[r²SCAN with HSE06 band edges] H6Na2Pt (Fm-3m), Pt_{i} center: zero-phonon line energy E_ZPL for capture of an electron by the defect with charge +2 = 2.63 eV, lattice relaxation energy for electron capture by the +2 charge state = 0.41 eV, mean phonon energy of the q → q − 1 electron-capture transition with q = +2 = 136 meV, classical energy barrier to non-radiative electron capture by the defect in charge state +2 = 3.00 eV, Eem (radiative e⁻ capture, initial charge +2) = 2.22 eV
[DD-RSH-CAM] GaAl7N8 (Cm), N on Ga's site: zero-phonon line energy E_ZPL for capture of an electron by the defect with charge +1 = 3.13 eV, lattice relaxation energy for electron capture by the +1 charge state = 0.91 eV, mean phonon energy of the q → q − 1 electron-capture transition with q = +1 = 66 meV, lower bound on the electron–phonon coupling strength (Huang–Rhys S) for electron capture at defect charge +1 = 13.8, classical energy barrier to non-radiative electron capture by the defect in charge state +1 = 1.37 eV, Eem (radiative e⁻ capture, initial charge +1) = 2.23 eV
[r²SCAN with HSE06 band edges] magnesite (MgCO3) (R-3c), S on O's site (remark: further charges may be stable): zero-phonon line energy E_ZPL for capture of an electron by the defect with charge +1 = 5.42 eV, lattice relaxation energy for electron capture by the +1 charge state = 1.08 eV, mean phonon energy of the q → q − 1 electron-capture transition with q = +1 = 101 meV, lower bound on the electron–phonon coupling strength (Huang–Rhys S) for electron capture at defect charge +1 = 10.7, Eem (radiative e⁻ capture, initial charge +1) = 4.34 eV
[DD-RSH-CAM] α-As2Se3, Cu_{i} center: zero-phonon line energy E_ZPL for capture of an electron by the defect with charge +2 = 1.96 eV, lattice relaxation energy for electron capture by the +2 charge state = 0.25 eV, Eem (radiative e⁻ capture, initial charge +2) = 1.72 eV, emission FWHM at 300 K for electron capture in charge state +2 = 0.27 eV
[r²SCAN with HSE06 band edges] two-layer pseudowollastonite (CaO3Si), Si_{i} center (remark: further charges may be stable): ZPL (h⁺ capture at q = 0) = 4.50 eV, Franck–Condon relaxation energy on hole trapping by the 0 charge state = 1.60 eV, ⟨ħω⟩ (h⁺ capture, initial q = 0) = 72 meV, lower-bound Huang-Rhys factor for capture of a hole by the defect with charge 0 = 22.4, classical activation barrier to radiationless hole capture at a centre of charge 0 = 1.31 eV, emission peak energy for radiative hole capture in charge state 0 = 2.90 eV
[r²SCAN with HSE06 band edges] B2O4Sr (Pbcn), N_{O} center, site 8d at 0.21 0.35 0.15: zero-phonon line energy E_ZPL for capture of an electron by the defect with charge 0 = 3.83 eV, lattice relaxation energy for electron capture by the 0 charge state = 1.48 eV, mean phonon energy of the q → q − 1 electron-capture transition with q = 0 = 104 meV, lower bound on the electron–phonon coupling strength (Huang–Rhys S) for electron capture at defect charge 0 = 14.2, classical energy barrier to non-radiative electron capture by the defect in charge state 0 = 0.94 eV, Eem (radiative e⁻ capture, initial charge 0) = 2.35 eV
[r²SCAN with HSE06 band edges] karrooite (MgTi2O5) (Cmcm), Al on Ti's site: zero-phonon line energy E_ZPL for capture of an electron by the defect with charge 0 = 3.51 eV
[r²SCAN+rVV10 with HSE06 band edges] Se4Te2W3 (P-6m2), V_{W} center, site 1a at 0 0 0: zero-phonon line energy E_ZPL for capture of an electron by the defect with charge +1 = 0.68 eV, lattice relaxation energy for electron capture by the +1 charge state = 0.02 eV, Eem (radiative e⁻ capture, initial charge +1) = 0.66 eV, emission FWHM at 300 K for electron capture in charge state +1 = 0.08 eV
[r²SCAN with HSE06 band edges] Ca6HfO8 (Fm-3m), N on O's site, site 24e at 0.22 0 0: zero-phonon line energy E_ZPL for capture of an electron by the defect with charge 0 = 3.45 eV, lattice relaxation energy for electron capture by the 0 charge state = 1.04 eV, mean phonon energy of the q → q − 1 electron-capture transition with q = 0 = 55 meV, lower bound on the electron–phonon coupling strength (Huang–Rhys S) for electron capture at defect charge 0 = 18.8, classical energy barrier to non-radiative electron capture by the defect in charge state 0 = 1.39 eV, Eem (radiative e⁻ capture, initial charge 0) = 2.41 eV
[r²SCAN with HSE06 band edges] Ga4AsP3 (P-43m), As vacancy (remark: further charges may be stable): ZPL (h⁺ capture at q = 0) = 0.98 eV, Franck–Condon relaxation energy on hole trapping by the 0 charge state = 0.52 eV, ⟨ħω⟩ (h⁺ capture, initial q = 0) = 17 meV, lower-bound Huang-Rhys factor for capture of a hole by the defect with charge 0 = 30.8, classical activation barrier to radiationless hole capture at a centre of charge 0 = 0.10 eV, emission peak energy for radiative hole capture in charge state 0 = 0.45 eV
[r²SCAN+rVV10 with HSE06 band edges] K4GeSe4 (P-43n), Cr on Ge's site, site 2a at 0 0 0: ZPL (h⁺ capture at q = -1) = 2.46 eV, Franck–Condon relaxation energy on hole trapping by the -1 charge state = 0.61 eV, ⟨ħω⟩ (h⁺ capture, initial q = -1) = 23 meV, lower-bound Huang-Rhys factor for capture of a hole by the defect with charge -1 = 26.7, emission peak energy for radiative hole capture in charge state -1 = 1.85 eV
[r²SCAN with HSE06 band edges] Ag2B2S3Se (C2), Se_{B} center: zero-phonon line energy E_ZPL for capture of an electron by the defect with charge 0 = 1.93 eV, lattice relaxation energy for electron capture by the 0 charge state = 0.58 eV, Eem (radiative e⁻ capture, initial charge 0) = 1.35 eV, emission FWHM at 300 K for electron capture in charge state 0 = 0.42 eV
[r²SCAN+rVV10 with HSE06 band edges] wurtzite InP (P63mc), In_{P} center: ZPL (h⁺ capture at q = -1) = 0.88 eV, Franck–Condon relaxation energy on hole trapping by the -1 charge state = 0.16 eV, ⟨ħω⟩ (h⁺ capture, initial q = -1) = 23 meV, lower-bound Huang-Rhys factor for capture of a hole by the defect with charge -1 = 7.0, classical activation barrier to radiationless hole capture at a centre of charge -1 = 0.81 eV, emission peak energy for radiative hole capture in charge state -1 = 0.72 eV
[r²SCAN with HSE06 band edges] AlO4Ta (I41md), Ta_{Al} center: ZPL (h⁺ capture at q = +1) = 3.35 eV, Franck–Condon relaxation energy on hole trapping by the +1 charge state = 1.12 eV, ⟨ħω⟩ (h⁺ capture, initial q = +1) = 72 meV, lower-bound Huang-Rhys factor for capture of a hole by the defect with charge +1 = 15.6, emission peak energy for radiative hole capture in charge state +1 = 2.23 eV
[r²SCAN with HSE06 band edges] Mg3N4SiSr (I41/a), V_{Si} center: zero-phonon line energy E_ZPL for capture of an electron by the defect with charge -1 = 1.90 eV, lattice relaxation energy for electron capture by the -1 charge state = 0.59 eV, mean phonon energy of the q → q − 1 electron-capture transition with q = -1 = 51 meV, lower bound on the electron–phonon coupling strength (Huang–Rhys S) for electron capture at defect charge -1 = 11.5, classical energy barrier to non-radiative electron capture by the defect in charge state -1 = 0.72 eV, Eem (radiative e⁻ capture, initial charge -1) = 1.30 eV
[r²SCAN with HSE06 band edges] BiO2 (C2/c), V_{O} center, site 8f at 0.09 0.08 0.98 (remark: further charges may be stable): ZPL (h⁺ capture at q = 0) = 1.36 eV, Franck–Condon relaxation energy on hole trapping by the 0 charge state = 0.57 eV, ⟨ħω⟩ (h⁺ capture, initial q = 0) = 41 meV, lower-bound Huang-Rhys factor for capture of a hole by the defect with charge 0 = 14.0, classical activation barrier to radiationless hole capture at a centre of charge 0 = 0.27 eV, emission peak energy for radiative hole capture in charge state 0 = 0.78 eV
[r²SCAN with HSE06 band edges] foordite Nb2O6Sn, V_{O} center, site 8f at 0.07 0.08 0.59 (remark: further charges may be stable): ZPL (h⁺ capture at q = 0) = 1.70 eV, Franck–Condon relaxation energy on hole trapping by the 0 charge state = 0.52 eV, ⟨ħω⟩ (h⁺ capture, initial q = 0) = 47 meV, lower-bound Huang-Rhys factor for capture of a hole by the defect with charge 0 = 11.0, emission peak energy for radiative hole capture in charge state 0 = 1.18 eV
[r²SCAN+rVV10 with HSE06 band edges] AlSr2Te5Y (Cmc21), Mg_{Al} center: zero-phonon line energy E_ZPL for capture of an electron by the defect with charge 0 = 1.59 eV, lattice relaxation energy for electron capture by the 0 charge state = 0.62 eV, mean phonon energy of the q → q − 1 electron-capture transition with q = 0 = 14 meV, lower bound on the electron–phonon coupling strength (Huang–Rhys S) for electron capture at defect charge 0 = 42.8, classical energy barrier to non-radiative electron capture by the defect in charge state 0 = 0.38 eV, Eem (radiative e⁻ capture, initial charge 0) = 0.98 eV
[r²SCAN+rVV10 with HSE06 band edges] Ca2Bi2Se5 (P-3m1), interstitial Se: zero-phonon line energy E_ZPL for capture of an electron by the defect with charge +2 = 0.83 eV, lattice relaxation energy for electron capture by the +2 charge state = 0.76 eV
[DD-RSH-CAM] yttrium aluminum garnet (Al5O12Y3), W_{Y} center: zero-phonon line energy E_ZPL for capture of an electron by the defect with charge +2 = 4.45 eV, lattice relaxation energy for electron capture by the +2 charge state = 1.40 eV, mean phonon energy of the q → q − 1 electron-capture transition with q = +2 = 74 meV, lower bound on the electron–phonon coupling strength (Huang–Rhys S) for electron capture at defect charge +2 = 18.9, classical energy barrier to non-radiative electron capture by the defect in charge state +2 = 1.66 eV, Eem (radiative e⁻ capture, initial charge +2) = 3.05 eV
[r²SCAN with HSE06 band edges] CLi2N2 (I4/mmm), Ca_{Li} center: ZPL (h⁺ capture at q = 0) = 4.06 eV, Franck–Condon relaxation energy on hole trapping by the 0 charge state = 0.82 eV, ⟨ħω⟩ (h⁺ capture, initial q = 0) = 73 meV, emission peak energy for radiative hole capture in charge state 0 = 3.24 eV
[r²SCAN with HSE06 band edges] La2O6PtZn (P21/c), V_{Zn} center (remark: further charges may be stable): zero-phonon line energy E_ZPL for capture of an electron by the defect with charge -1 = 2.77 eV, lattice relaxation energy for electron capture by the -1 charge state = 0.63 eV, mean phonon energy of the q → q − 1 electron-capture transition with q = -1 = 63 meV, lower bound on the electron–phonon coupling strength (Huang–Rhys S) for electron capture at defect charge -1 = 10.0, classical energy barrier to non-radiative electron capture by the defect in charge state -1 = 1.81 eV, Eem (radiative e⁻ capture, initial charge -1) = 2.14 eV
[r²SCAN with HSE06 band edges] Mg2GeO4 (Pnma), N on O's site, site 4c at 0.41 0.25 0.29: ZPL (h⁺ capture at q = -1) = 2.77 eV, Franck–Condon relaxation energy on hole trapping by the -1 charge state = 1.09 eV, ⟨ħω⟩ (h⁺ capture, initial q = -1) = 65 meV, lower-bound Huang-Rhys factor for capture of a hole by the defect with charge -1 = 16.7, classical activation barrier to radiationless hole capture at a centre of charge -1 = 0.65 eV, emission peak energy for radiative hole capture in charge state -1 = 1.68 eV
[r²SCAN with HSE06 band edges] Ag2ZnSiSe4 (I-4), Si vacancy (remark: further charges may be stable): ZPL (h⁺ capture at q = -1) = 1.21 eV, Franck–Condon relaxation energy on hole trapping by the -1 charge state = 0.52 eV, ⟨ħω⟩ (h⁺ capture, initial q = -1) = 6 meV, lower-bound Huang-Rhys factor for capture of a hole by the defect with charge -1 = 81.5, classical activation barrier to radiationless hole capture at a centre of charge -1 = 0.23 eV, emission peak energy for radiative hole capture in charge state -1 = 0.69 eV